Simulation summary

PtGeS [Pca21]
functional: DFT-r2SCAN
large-polaron mass m_pol (electrons): 0.250 m₀
phonon-renormalized hole mass (Fröhlich polaron): 0.429 m₀
Fröhlich coupling constant for electrons: 0.16
Fröhlich polaron binding energy for electrons: 4.8 meV
Fröhlich hole–LO-phonon coupling constant α: 0.22
large-polaron binding energy Ep (holes): 6.6 meV